crystal & symmetry & theory & result \\
\hline
ScWN3 & P21/m & DFT-r2SCAN & unit cell volume 139.7 Å³; number of formula units Z 2 \\
Cs3SeO4F & P-43m, No. 215 & PBEsol+D4 & volume of the unit cell 212.7 Å³; number of atoms in the cell 9; volume per atom 23.63 Å³ \\
Cu4Na3KS4 & C2/m, No. 12 & DFT-r2SCAN & cell volume V 447.8 Å³; number of formula units Z 2 \\
Cu6Ir & Fmmm, No. 69 & DFT-PBEsol & conventional cell volume (28 atoms) 338.8 Å³ \\
Sr3CuZnP3 & R3 & r2SCAN+rVV10 & cell volume V (hexagonal axes, 24 atoms) 568.1 Å³ \\
HgCa3F8 & Pm-3m, No. 221 & mBEEF & unit-cell volume 170.6 Å³; number of atoms in the cell 12; volume per atom 14.22 Å³ \\
Nd2Th3 & R-3m & DFT-r2SCAN & conventional cell volume (hexagonal axes) 499.3 Å³; number of atoms in the cell 15 \\
ZnSrSi2O6 & P1, No. 1 & DFT-PBE & unit cell volume (Z = 1) 137.5 Å³; volume per atom 13.75 Å³ \\
NpCaF6 & Fm-3m, No. 225 & r2SCAN+U & cell volume V 693.1 Å³; number of atoms in the cell 32 \\
GaBaGeH & P3m1, No. 156 & r2SCAN+D3(BJ) & unit cell volume (4 atoms) 83.55 Å³; volume per atom 20.89 Å³ \\
CsBiO3 & R-3 & DFT-r2SCAN & conventional cell volume (hexagonal axes, Z = 6) 608.1 Å³; volume per atom 20.27 Å³ \\
CrVB2 & Amm2, No. 38 & DFT-r2SCAN & cell volume 68.64 Å³; number of atoms in the cell 8 \\
Rh5NbSc2 & Pbam, No. 55 & DFT-r2SCAN & conventional cell volume (Z = 2) 249.6 Å³ \\
GaAlPSb & R3m & PBE+D3 & volume of the unit cell (hexagonal axes) 301.6 Å³; number of formula units Z 3; volume per atom 25.13 Å³ \\
Ir3Rh & Cmmm, No. 65 & DFT (LDA) & volume of the unit cell (8 atoms) 109.4 Å³ \\
C4H12B10O4 & P-1, No. 2 & r2SCAN+rVV10 & cell volume V (30 atoms) 274.5 Å³ \\
TaZr3C4 & Cmmm, No. 65 & DFT-r2SCAN & unit cell volume (Z = 2) 200.0 Å³ \\
Ta2LiNaO6 & Cmmm, No. 65 & MACE-MPA-0 (machine-learned potential) & conventional cell volume 239.4 Å³; number of formula units Z 2; volume per atom 11.97 Å³ \\
CuPbCeO4 & I4mm, No. 107 & DFT-r2SCAN & cell volume V (14 atoms) 203.2 Å³ \\
Ir4GeSi3 & Pm & DFT-r2SCAN & unit cell volume 116.2 Å³; number of formula units Z 1 \\
Ba2ZnN2 & I4/mmm & rev-vdW-DF2 & unit cell volume 222.5 Å³; number of atoms in the cell 10 \\
alpha-Sn & Fd-3m, No. 227 & PET-OMat-S (machine-learned potential) & unit cell volume 294.6 Å³; number of atoms in the cell 8; volume per atom 36.83 Å³ \\
Zr2Nb3Ga3Sn & P63/mcm & DFT-PBE & conventional cell volume (Z = 2) 336.4 Å³ \\
Ga2PN & P4/mmm, No. 123 & DFT-PBEsol & unit cell volume 53.02 Å³; number of atoms in the cell 4 \\
Nb2MoCN2 & P3m1, No. 156 & DFT-PBEsol & unit-cell volume (6 atoms) 62.87 Å³ \\
Ag8Cd4Ge3NbTe12Se4 & Cm, No. 8 & r2SCAN+rVV10 & cell volume V (Z = 2) 1941 Å³ \\
Ga6ZrSc5 & Cmmm, No. 65 & DFT-r2SCAN & unit-cell volume 448.6 Å³; number of atoms in the cell 24 \\
AlNiRuTi & F-43m, No. 216 & DFT-PBEsol & unit-cell volume (Z = 4) 209.2 Å³ \\
VLaO4 & I41/a, No. 88 & DFT-r2SCAN & conventional cell volume 323.0 Å³; number of atoms in the cell 24 \\
In4Ga2AlAs7 & C2 & vdW-DF3-opt1 & unit-cell volume (Z = 2) 727.8 Å³ \\
CdZnHgMgTe4 & Cm, No. 8 & PET-OMat-S (machine-learned potential) & volume of the conventional unit cell (16 atoms) 548.2 Å³ \\
MoHfN2 & P-3m1, No. 164 & DFT-r2SCAN & unit cell volume (Z = 1) 43.60 Å³; volume per atom 10.90 Å³ \\